DFT-r2SCAN run on defect chalcopyrite HgAl2Te4 finished: volume of the unit cell (14 atoms) = 461.2 Å³
TM run on Y3Ru2In in P4/mmm finished: volume of the unit cell (Z = 1) = 129.2 Å³
r2SCAN+D3(BJ) run on C6H14N2 in P21/c finished: volume of the unit cell = 331.7 Å³, number of atoms in the cell = 44
r2SCAN+rVV10 run on Os1 Pt2 V1 in P4/mmm finished: volume of the unit cell = 56.71 Å³, number of formula units Z = 1
DFT-PBEsol run on CsC8 in P6/mmm finished: volume of the unit cell = 125.3 Å³, number of formula units Z = 1, volume per atom = 13.92 Å³
PET-OMAD-S (machine-learned potential) run on As5 P3 Ta4 in P1 finished: volume of the unit cell = 202.6 Å³, number of formula units Z = 1
MACE-MPA-0 (machine-learned potential) run on Ag5 Cl1 I1 P1 S4 in Pm finished: volume of the unit cell (12 atoms) = 287.7 Å³, volume per atom = 23.97 Å³
DFT-r2SCAN run on Co5 Ge3 Y1 in Cmcm finished: volume of the unit cell = 524.5 Å³, number of formula units Z = 4
DFT-PBE run on cobalt metastannate in R3c (remark: not the ground state) finished: volume of the unit cell (hexagonal axes, Z = 6) = 348.7 Å³
DFT-HSE06 run on La2 Mo1 O7 Sr1 in P21/c finished: volume of the unit cell = 625.7 Å³, number of formula units Z = 4
MACE-MPA-0 (machine-learned potential) run on ordered SnSe0.25Te0.75 in P2/c finished: volume of the unit cell (16 atoms) = 503.3 Å³
r2SCANh run on Bi1 F16 Na1 Nb4 O4 in C2 finished: volume of the unit cell (Z = 2) = 773.2 Å³
DFT-r2SCAN run on Ag2AsSe3 in Imm2 finished: volume of the unit cell = 309.7 Å³, number of atoms in the cell = 12
r2SCAN+rVV10 run on Mo1 S8 Ta3 in R3m finished: volume of the unit cell (hexagonal axes, Z = 3) = 689.4 Å³, volume per atom = 19.15 Å³
r2SCAN+rVV10 run on Ac1 Ce1 Na2 Te4 in P2/m finished: volume of the unit cell = 279.4 Å³, number of formula units Z = 1
DFT-HSE06 run on HgZn2Te3 in Cmc21 finished: volume of the unit cell (24 atoms) = 742.3 Å³, volume per atom = 30.93 Å³
DFT-PBEsol run on Ca3 O7 Sn2 in Cmmm finished: volume of the unit cell (24 atoms) = 323.6 Å³, volume per atom = 13.48 Å³
DFT-r2SCAN run on O5 Pb1 Sr2 Zr1 in Ima2 finished: volume of the unit cell = 600.1 Å³, number of formula units Z = 4
DFT-HSE06 run on NiCu16ZnGe6 in Pm finished: volume of the unit cell = 306.7 Å³, number of atoms in the cell = 24
DFT-r2SCAN run on Cu1 Rh5 in P4/mmm finished: volume of the unit cell = 80.46 Å³, number of atoms in the cell = 6, volume per atom = 13.41 Å³
GFN1-xTB (tight binding) run on 2H-tungsten(IV) selenide in P63/mmc finished: volume of the unit cell (Z = 2) = 113.1 Å³
SevenNet-l3i5+D3(BJ) (machine-learned potential) run on Al2 O6 Pb1 Zr1 in R32 finished: volume of the unit cell (hexagonal axes, 30 atoms) = 313.9 Å³
DFT-r2SCAN run on MnFe3 in P63/mmc finished: volume of the unit cell = 191.5 Å³, number of atoms in the cell = 16, volume per atom = 11.97 Å³
Stillinger-Weber (force field) run on Hg3 Se1 Te5 Zn3 in P3m1 finished: volume of the unit cell = 358.2 Å³, number of formula units Z = 1